Formula; Space group; Theory; Result
Ac2GeF8; C2; DFT-r2SCAN; "convex hull distance ΔE_hull 104 meV/atom; atomization energy per atom 5.47 eV per atom; density 6.68 g/cc; ΔH_f (incl. SOC) -3.830 eV per atom"
Ba4In2Te2S5; P4/mbm; r²SCAN+rVV10; "shortest In–S bond length 2.45 Å; shortest In–Te bond length 2.82 Å; shortest Ba–S bond length 3.08 Å"